{"formula": "lutetium technetium oxide Lu2TcO5", "sg": "C2/m", "xc": "r2SCAN", "volume of the conventional unit cell (32 atoms) [Å³]": 403.5}
{"formula": "barium cadmium antimonide BaCd2Sb2", "sg": "P-3m1", "xc": "PBE", "volume of the conventional unit cell [Å³]": 166.2, "number of formula units Z": 1}
{"formula": "Li4Mn2As3", "sg": "Imm2", "xc": "r2SCAN", "volume of the conventional unit cell (Z = 2) [Å³]": 326.7, "volume per atom [Å³]": 18.15}
{"formula": "NbMoTi2O8", "sg": "C222", "xc": "PBEsol", "volume of the conventional unit cell [Å³]": 288.1, "number of formula units Z": 2}
{"formula": "2H-SiGe", "xc": "PW91", "volume of the conventional unit cell [Å³]": 88.07, "number of formula units Z": 2, "volume per atom [Å³]": 22.02}
{"formula": "indium scandium aluminum oxide In2ScAlO6", "sg": "P4/mmm", "xc": "SevenNet-l3i5 (machine-learned potential)", "volume of the conventional unit cell (Z = 1) [Å³]": 118.8}
{"formula": "V2Ag3Zn", "sg": "P4/mmm", "xc": "PBEsol", "remark": "not the ground state; doubtful", "volume of the conventional unit cell [Å³]": 89.35, "number of atoms in the cell": 6}
{"formula": "UTe4Br5", "sg": "P-1", "xc": "r²SCAN+rVV10", "volume of the conventional unit cell [Å³]": 1407, "number of atoms in the cell": 40}
{"formula": "cesium holmium cobalt selenide CsHoCoSe3", "sg": "Cmcm", "xc": "PBE", "volume of the conventional unit cell (Z = 4) [Å³]": 725.5}
{"formula": "PbSnSSe", "sg": "R-3m", "xc": "HSE06", "volume of the conventional unit cell (hexagonal axes, 24 atoms) [Å³]": 645.8}
{"formula": "bismuth tin telluride BiSnTe3", "sg": "R3m", "xc": "r²SCAN+rVV10", "volume of the conventional unit cell (hexagonal axes) [Å³]": 498.0, "number of formula units Z": 3, "volume per atom [Å³]": 33.20}
{"formula": "Li2PbSnS2Se2", "sg": "P2", "xc": "PBEsol", "volume of the conventional unit cell [Å³]": 369.8, "number of atoms in the cell": 16, "volume per atom [Å³]": 23.11}
{"formula": "yttrium indium aluminum nitride YInAl2N4", "sg": "P2/m", "xc": "SevenNet-l3i5 (machine-learned potential)", "volume of the conventional unit cell [Å³]": 88.85, "number of atoms in the cell": 8, "volume per atom [Å³]": 11.11}
{"formula": "IrRu5 intermetallic", "sg": "P-6m2", "xc": "PBE", "volume of the conventional unit cell (Z = 1) [Å³]": 83.16, "volume per atom [Å³]": 13.86}
{"formula": "RhGeAs", "sg": "Pmn2_1", "xc": "r²SCAN+rVV10", "volume of the conventional unit cell [Å³]": 100.4, "number of atoms in the cell": 6}
{"formula": "HfReS2Te2", "sg": "P3m1", "xc": "rev-vdW-DF2", "volume of the conventional unit cell [Å³]": 142.3, "number of formula units Z": 1}
{"formula": "HfSnO4", "sg": "P2/c", "xc": "r2SCAN", "volume of the conventional unit cell (Z = 2) [Å³]": 145.1}
{"formula": "silver barium telluride Ag2BaTe2", "sg": "Pnma", "xc": "r2SCAN", "volume of the conventional unit cell [Å³]": 607.8, "number of formula units Z": 4}
{"formula": "austenite (iron)", "xc": "r2SCAN", "remark": "not the ground state; doubtful", "volume of the conventional unit cell (4 atoms) [Å³]": 48.58}
{"formula": "TiRh2Zn", "sg": "Fm-3m", "xc": "WC", "volume of the conventional unit cell (Z = 4) [Å³]": 220.5}
{"formula": "BaMg2Zn4Al intermetallic", "sg": "R-3m", "xc": "r2SCAN", "volume of the conventional unit cell (hexagonal axes, 24 atoms) [Å³]": 524.4}
{"formula": "V2Ru", "sg": "I4/mmm", "xc": "rMS-RPBEl", "volume of the conventional unit cell [Å³]": 79.69, "number of formula units Z": 2}
{"formula": "aluminum gallium zinc oxide AlGaZnO4", "sg": "Imma", "xc": "PBE+U", "volume of the conventional unit cell [Å³]": 288.0, "number of atoms in the cell": 28}
{"formula": "TiPdAl intermetallic", "sg": "P6_3/mmc", "xc": "MACE-MPA-0 (machine-learned potential)", "volume of the conventional unit cell (Z = 2) [Å³]": 92.39}
{"formula": "NbSiCl8", "sg": "P-1", "xc": "r²SCAN+rVV10", "volume of the conventional unit cell (Z = 2) [Å³]": 526.6, "volume per atom [Å³]": 26.33}
{"formula": "CsSnSiH", "sg": "P3m1", "xc": "HSE06", "volume of the conventional unit cell (Z = 1) [Å³]": 111.9, "volume per atom [Å³]": 27.98}
{"formula": "rocksalt scandium monoselenide", "sg": "Fm-3m", "xc": "PBEsol", "volume of the conventional unit cell (8 atoms) [Å³]": 158.5}
{"formula": "ScIrGa intermetallic", "sg": "P-6m2", "xc": "PET-MAD-S 1.6 (machine-learned potential)", "volume of the conventional unit cell (3 atoms) [Å³]": 50.01}
{"formula": "ScMoSbO6", "sg": "P-1", "xc": "r²SCAN+rVV10", "volume of the conventional unit cell [Å³]": 334.4, "number of formula units Z": 2}
{"formula": "CoCrO4", "sg": "Pnma", "xc": "r²SCAN+U", "volume of the conventional unit cell [Å³]": 299.3, "number of formula units Z": 4, "volume per atom [Å³]": 12.47}
{"formula": "strontium zinc germanide SrZn4Ge3", "sg": "P4/mmm", "xc": "r²SCAN+D3(BJ)", "volume of the conventional unit cell [Å³]": 150.7, "number of formula units Z": 1, "volume per atom [Å³]": 18.84}
{"formula": "gamma-titanium aluminide", "sg": "P4/mmm", "xc": "PBEsol, at 300 K with vibrations, on the crystal relaxed again in that", "volume of the conventional unit cell [Å³]": 31.88, "number of formula units Z": 1}